r2SCAN predicts that Ta₂Ce₃N₆ (I4/mmm) has an E_form of -1.62 eV/atom.
PBEsol+DMFT predicts that AlTi₂C MAX phase (P6₃/mmc) (+4.5% isotropic strain within the (101̄0) plane) has a largest screened d-shell local moment in the paramagnetic phase of 0.070 μB, an instantaneous d-shell moment (maximum over sites) of 1.553 μB and a quasi-particle mass in units of the bare band mass of 1.115.
HSE06 predicts that Hf₃CN₂ (Immm) has a cell volume per atom of 11.9 Å3/atom.
r²SCAN with spin–orbit coupling gives tin monoxide (Pmn2₁) a σ/τ (undoped, 900 K) of 0.00034 ×10¹⁸ per Ω m s.
LDA predicts that SnPb₃S₂Se₂ (Cmmm) has a bulk elastic modulus of 62 GPa.
r2SCAN gives BaGeIrO₆ (P312) a bulk elastic modulus of 106 GPa.
HSE06 gives the (101) surface of BaLaCuS3 (Pnma) (ending in Ba over S, S and S, from the bulk band edges) a surface ionization energy of 3.76 eV.
GW (G0W0@HSE06) gives MgGeTeO6 (P312) a computed energy band gap of 6.25 eV.
r²SCAN+U+rVV10 gives InMnSrCl₅ (C2/c) an absolute value of eQV_zz/h at the manganese nucleus of 14.3 MHz, a highest zero-field quadrupole resonance frequency of the Mn nuclei of 3.96 MHz, an EFG tensor eigenvalue Vzz for In of 6.89 ×10²¹ V/m², an In-site field-gradient asymmetry parameter of 0.56, an absolute value of eQV_zz/h at the indium nucleus of 129 MHz and a highest zero-field quadrupole resonance frequency of the In nuclei of 20.9 MHz.
r²SCAN+rVV10 gives a CaF₂ (111)/CaO (100) stack a work of separation per unit area of 0.704 J m-2, a shortest interatomic distance across the interface of 2.32 Å and an interface dipole Δ of 0.578 eV.
HSE06 predicts that MnPbKCl₅ (C2/c) has a computed direct gap Eg^dir of 4.85 eV and a computed fundamental gap including spin–orbit effects of 4.08 eV.
r²SCAN+rVV10 with HSE06 band edges predicts that the PtSe₂/PtTeS vdW heterojunction has a conduction band offset of PtSe₂ with respect to PtTeS of 0.955 eV.
r²SCAN+U predicts that ZnMnO₅As (Pnma) has a total magnetic moment per atom of 0.50 μB/atom.
r2SCAN gives V4GaGeN2 (P-6m2) an average Bader volume of V of 9.4 Å^3, an average Bader volume of Ga of 18.5 Å^3, an average Bader volume of Ge of 18.6 Å^3 and an average Bader volume of N of 9.9 Å^3.
r²SCAN with spin–orbit coupling gives AlNi₆Co (P4/mmm) a magnetic anisotropy energy density of 0.63 MJ/m³, a magnetic anisotropy energy (MAE) of 0.057 meV per magnetic atom, a magnetic anisotropy field HK of 2.2 T, a magnetic hardness parameter √(K/(μ₀M_s²)) of 1.24, an upper bound on (BH)_max of 102 kJ/m³ and a spin contribution to the magnetization of 0.72 T.
r²SCAN+U+rVV10 predicts that the (010) face of ReMoTlO₇ (Cmc2₁) has a surface ionization energy of 7.67 eV.
r2SCAN gives TlAgO₂ (C2/m) a cell volume per atom of 16.3 Å3/atom.
r²SCAN+rVV10 gives UCeLiSe₄ (Imma) a minimum lithium–selenium bond distance d_min of 2.64 Å, a minimum uranium–selenium bond distance d_min of 2.82 Å and a minimum cerium–selenium bond distance d_min of 2.96 Å.
r2SCAN predicts that InRhGe (P6̄2m) has a CIE 1976 lightness of 77, an a* of 4, a CIELAB yellow-blue coordinate b* of 3 and a C* of 5.
r2SCAN predicts that MnCr₄V₅ (P4/mmm) has a bulk elastic modulus of 125 GPa.
r²SCAN+U gives CrFeTeO₆ (P4₂nm) a total magnetic moment per atom of 0.22 μB/atom.
r²SCAN+U predicts that MgNi2SbO6 (R3) has an EFG tensor eigenvalue Vzz for Mg of 0.56 ×10²¹ V/m², a Mg-site field-gradient asymmetry parameter of 0.00, an absolute value of eQV_zz/h at the magnesium nucleus of 2.67 MHz, a highest zero-field quadrupole resonance frequency of the Mg nuclei of 0.802 MHz, an EFG tensor eigenvalue Vzz for Sb of 2.11 ×10²¹ V/m² and a Sb-site field-gradient asymmetry parameter of 0.00.
r²SCAN+rVV10 with HSE06 band edges gives interstitial sulfur in Au₂SrS₂ (I4₁/amd) (remark: further charges may be stable) a full width at half maximum of the emission band at 300 K for hole capture at charge -2 of 0.28 eV.
r2SCAN predicts that In₃TiN₄ (Pm) has a lowest optical phonon frequency at Γ (imaginary shown as negative) of 81.75 cm-1.